Computed values

Task: estimate the MACE-MPA-0 (machine-learned potential) result for Ba<sub>2</sub>Zn<sub>3</sub> [R-3m].
Answer: volume of the unit cell (hexagonal axes) 515.1 Å³ and number of formula units Z 3